DFT (r2SCAN) run on trigonal BaRhRuO6 (P312, No. 149) finished: vibrational free energy (50 K) = 65 meV/atom, vibrational free energy (100 K) = 62 meV/atom, vibrational free energy (200 K) = 52 meV/atom, vibrational free energy (298 K) = 34 meV/atom, vibrational free energy (600 K) = -58 meV/atom, vibrational free energy (1000 K) = -235 meV/atom
HSE06+D3(BJ) run on orthorhombic NaZnCl3 (Cmc21, No. 36) (remark: without LO-TO splitting) finished: top optical phonon = 334 cm⁻¹
DFT (PBEsol) run on tetragonal AlBN2 (P-4m2, No. 115), 2.5 GPa finished: lowest optical phonon at the zone centre (negative if imaginary) = 229.4 cm⁻¹, mean lattice thermal conductivity at 300 K = 138.9 W/(m K), lattice thermal conductivity across the c axis at 300 K = 160.6 W/(m K), lattice thermal conductivity along the c axis at 300 K = 95.61 W/(m K), mean lattice thermal conductivity at 300 K with a single isotope of each element = 142.6 W/(m K)
DFT (r2SCAN) run on orthorhombic ScRu2Sn2 (Pmmn, No. 59) finished: interband ε2 (3 eV) = 12, interband ε2 (5 eV) = 11
DFT (r2SCAN) run on orthorhombic cobalt phosphoselenide (Pmn21, No. 31) finished: energy of formation = -0.5 eV per atom
DFT (PBEsol) run on triclinic Cu2SnSiF12 (P-1, No. 2) finished: net moment = 0.1 μB per atom
r2SCAN+rVV10 shifted to the HSE06 gap run on TlI3 (Pnma) finished: refractive index at long wavelengths = 2.69, electronic permittivity = 7.26, refractive index at 589 nm = 3.21, birefringence at long wavelengths = 0.933, birefringence at 589 nm = 1.607, onset of direct absorption at 1 per μm = 2.32 eV
SevenNet-0 (machine-learned potential) run on hexagonal Ti2CSb (P63/mmc, No. 194) finished: lowest optical phonon at the zone centre (negative if imaginary) = 63.00 cm⁻¹
r2SCAN+rVV10 run on monoclinic SbPF6 (Pm, No. 6) (remark: has imaginary modes) finished: most imaginary phonon frequency = -36 cm-1, highest phonon frequency = 865 cm-1, highest longitudinal phonon frequency at gamma = 847 cm-1
DFT (r2SCAN) run on tetragonal CeAuAl3 (I4mm, No. 107) finished: electrons per atom (filled shells, Ce 5d) = 2.3, band centre from the Fermi level (filled shells, Ce 5d) = -2.25 eV, electrons per atom (filled shells, Ce 4f) = 1.1, band centre from the Fermi level (filled shells, Ce 4f) = -0.42 eV, electrons per atom (filled shells, Au 5d) = 9.5, band centre from the Fermi level (filled shells, Au 5d) = -5.82 eV
MACE-MPA-0 (machine-learned potential) run on trigonal BaSrCu2Ga2 (P-3m1, No. 164) finished: energy of formation = -0.2 eV per atom
DFT (r2SCAN) run on tetragonal KYCu2O4 (P4/mmm, No. 123), 300 K finished: lattice thermal conductivity (a) = 13 W/(m K), lattice thermal conductivity (b) = 13 W/(m K), lattice thermal conductivity (c) = 2.3 W/(m K)
DFT (PBEsol) run on tetragonal Li2MnCl4 (I-4, No. 82) finished: theoretical band gap = 2.8 eV
r2SCAN+rVV10 run on triclinic C16H4F10N4 (P-1, No. 2) finished: bulk over shear modulus = 1.99, longitudinal sound speed = 3.60 km/s, transverse sound speed = 1.98 km/s, mean sound speed = 2.20 km/s, Debye temperature = 302 K, minimum lattice thermal conductivity = 0.89 W/(m K)
DFT (r2SCAN) run on cubic YMgRhIr (F-43m, No. 216), 193Ir Mössbauer effect finished: isomer shift against Ir metal (Ir) = 0.52 mm/s, quadrupole splitting (Ir) = 0.00 mm/s
DFT (LDA) run on hexagonal TiRuAs (P-62m, No. 189) finished: theoretical band gap = 0.0 eV
r2SCAN+U+rVV10 run on cubic Fr2CuMoCl6 (Fm-3m, No. 225) finished: energy above hull = 31 meV/atom, density = 5.23 g/cm³, formation energy with spin-orbit coupling = -1.570 eV/atom
vdW-DF3-opt1 run on orthorhombic AgCu (Pmma, No. 51) finished: density of states within about 0.2 eV of the Fermi level = 0.317 states/eV per atom, mean Fermi velocity = 10.15 10⁵ m/s
DFT (r2SCAN) run on tetragonal Ca2RhPd3Sb4 (P-4m2, No. 115) finished: states at the Fermi level per eV per atom of its element (Ca 3d) = 0.37, states at the Fermi level per eV per atom of its element (Rh 4d) = 1.06, states at the Fermi level per eV per atom of its element (Pd 4d) = 0.28, states at the Fermi level per eV per atom of its element (Sb 5s) = 0.064, states at the Fermi level per eV per atom of its element (Sb 5p) = 0.50
hybrid DFT (HSE06) run on orthorhombic In4P3As (I212121, No. 24) finished: theoretical widest gap near the Fermi level = 1.107 eV, theoretical gap between filled and empty levels = 1.107 eV
DFT (r2SCAN) run on hexagonal Sc6MoBi2 (P-62m, No. 189) finished: resistivity times mean free path along worst axis = 149 ×10⁻¹⁶ Ω m²
DFT (r2SCAN) run on half-Heusler GdPtSb finished: shear modulus = 48.6 GPa, Young's modulus = 126 GPa, Poisson ratio = 0.30, density = 10.8 g/cm³, hydrostatic bulk modulus = 105 GPa, universal anisotropy index = 0.02
r2SCAN+U run on spinel manganous ferrite (Fd-3m, No. 227) finished: highest mode slope = 4.2 cm-1/GPa, highest mode Gruneisen parameter = 1.15, least Gruneisen parameter of modes from 50 cm-1 = -0.3, bulk modulus = 172 GPa [observed: bulk modulus = 185 GPa (spinel)]
DFT (r2SCAN) run on monoclinic Ba4PtAg2 (C2/m, No. 12) finished: states at Fermi level with spin-orbit coupling = 0.58 per eV per atom